DFT results

## Mn2PdAu3 [Cmmm, No. 65]
r²SCAN results
E_form: -0.3 eV atom⁻¹